Calculated properties

DFT-r2SCAN predicts that MnNi3Ge2O8 (Pmc21) has a magnetic moment of 0.00 μB per formula unit. DFT-PBE gives BaAc2O4 (I-42d) a magnetic moment of 0.00 μB per formula unit. DFT-PBEsol gives PtFe15 (Pm-3m) a magnetic moment of 35.53 μB per formula unit. PW91 gives W2V2S5Se3 (P3m1) (remark: another spin order may be lower) a magnetic moment of 1.59 μB per formula unit. DFT-r2SCAN gives laihunite (Fe3Si2O8) a magnetic moment of 0.00 μB per formula unit. DFT-r2SCAN gives SnSiO3 (P2/c) a magnetic moment of 0.00 μB per formula unit. DFT-r2SCAN predicts that Sr3CaTl12 (Im-3m) has a magnetic moment of 0.00 μB per formula unit. DFT-r2SCAN gives zinc tantalate (ZnTa2O6) (P42/mnm) a magnetic moment of 0.00 μB per formula unit. DFT-r2SCAN predicts that Ce6PtZrO15 (Fmmm) has a magnetic moment of 0.00 μB per formula unit. DFT-r2SCAN predicts that TlCdVF7 (Cmcm) (remark: another spin order may be lower) has a magnetic moment of 1.0 μB per formula unit. DFT-PBEsol predicts that Cu2Mn2AsSb (P4mm) (remark: not the ground state) has a magnetic moment of 7.12 μB per formula unit. r2SCAN+rVV10 gives Cs3RbH4 (Im-3m) a magnetic moment of 0.00 μB per formula unit. DFT-r2SCAN gives Sr3Cd2Zn4Ga4Ge2 (I4/mmm) a magnetic moment of 0.00 μB per formula unit. DFT-r2SCAN predicts that Ti3Pd4Zn2 (C2/m) has a magnetic moment of 0.00 μB per formula unit. r2SCAN+rVV10 gives ZnS2O6F2 (P-3) a magnetic moment of 0.00 μB per formula unit. r2SCANh gives In2TeSe2 (I41md) a magnetic moment of 0.00 μB per formula unit.